tetragonal CoMo (P4/mmm, No. 123) | BEEF-vdW | cell volume (Z = 1): 26.07 Å³
hexagonal lanthanum dioxymonocyanamide (La2O2(CN2)) (P63/mmc, No. 194) | r2SCAN | volume of the unit cell (14 atoms): 232.8 Å³ | volume per atom: 16.63 Å³